tetragonal Ca4ZnCdSi2 in P4/mmm / PET-OMat-S (machine-learned potential) / cell volume 197.5 Å³ / number of formula units Z 1
NaCl-type tin(II) selenide / r²SCAN / unit cell volume (8 atoms) 218.1 Å³ / volume per atom 27.26 Å³